Calculated properties

tetragonal CaBiWO₄(AsO₄) (space group I4̄) by hybrid DFT (HSE06) -> formation energy -2.0 eV per atom